Simulation summary

formula, symmetry, theory, remark, result
SnGeSi2O8, "C2/m, monoclinic", HSE06 hybrid DFT, -, calculated smallest direct gap 4.684 eV
Au2Ag, Immm, r2SCAN meta-GGA, without LO-TO splitting, highest optical phonon frequency at Γ 133 cm-1
BaAu2GeSeS3, P1, r2SCAN and r2SCAN+rVV10, signs depend on the cell's orientation, r63 Pockels coefficient 0.47 pm/V; r51 Pockels coefficient -0.40 pm/V; r52 Pockels coefficient -0.39 pm/V; r13 Pockels coefficient 0.28 pm/V; r11 Pockels coefficient -0.26 pm/V; r41 Pockels coefficient 0.23 pm/V
BeSiAsP, "I212121, orthorhombic", r2SCAN meta-GGA, -, ratio of bulk to shear moduli (K/G) 1.31; longitudinal elastic wave velocity (vl) 7.43 km s⁻¹; transverse sound velocity 4.57 km s⁻¹; vm 5.05 km s⁻¹; Debye temperature (ΘD) 576 K; amorphous limit of the lattice thermal conductivity 1.4 W m-1 K-1
NaBaTbWO6, F-43m, r2SCAN meta-GGA, 4f levels left out, energy above the hull (EAH) 41 meV atom⁻¹; density 6.89 g/cm3; ΔHf (incl. SOC) -2.910 eV atom⁻¹
TaZr5Si4, "P4/m, tetragonal", DFT-LDA, -, "near-Fermi-level density of states (DOS, window half-width ≈ 0.2 eV) 0.613 states/eV per atom"
Al2MgB2O7, "R32, rhombohedral", HSE06 hybrid DFT, -, calculated band gap 6.52 eV
BAs (001)–Au interface, -, r2SCAN with HSE06 band edges, this method failed a lab check: a barrier's change between two contacts on one III–V crystal; this method failed a lab check: a barrier's change between two nitrides or other such compounds on Si or Ge, barrier height ΦBn 1.21 eV; barrier height ΦBp 0.549 eV